compound; space group; functional; energy of mixing from Mg2PbS3 and Mg2PbSe3 in the P-3m1 structure [meV/atom]
Mg2PbSeS2; C2/m; PBE0+SOC; 4.927